Simulation summary

When orthorhombic Sm4O4Se3 in Amm2 is calculated with r2SCAN+rVV10, the unit-cell volume (Z = 2) is 416.9 Å³ and the volume per atom is 18.95 Å³.
We ran r2SCAN+rVV10 on monoclinic NbO2Br in P21/m and found that its unit-cell volume (Z = 2) is 138.4 Å³.
We ran r2SCAN+rVV10 on monoclinic TaSe2 in Pm and found that its unit-cell volume (6 atoms) is 134.0 Å³ and its volume per atom is 22.33 Å³.
We ran DFT-LDA on trigonal Hg2Zn2S3Se in P3m1 and found that its unit-cell volume is 178.4 Å³ and its number of formula units Z is 1.
When hexagonal MnPdAs in P-62m is calculated with DFT (r2SCAN), the unit-cell volume is 145.3 Å³ and the number of formula units Z is 3.
We ran DFT (PBE) on Y5Si3B in P63/mcm and found that its unit-cell volume (18 atoms) is 402.3 Å³ and its volume per atom is 22.35 Å³.
We ran r2SCAN+rVV10 on CuNi(CN2)2 in P21/c and found that its unit-cell volume is 158.4 Å³, its number of formula units Z is 2 and its volume per atom is 9.900 Å³.
When orthorhombic Ba3GeO in Imma is calculated with MACE-MPA-0 (machine-learned potential), the unit-cell volume is 636.5 Å³ and the number of formula units Z is 4.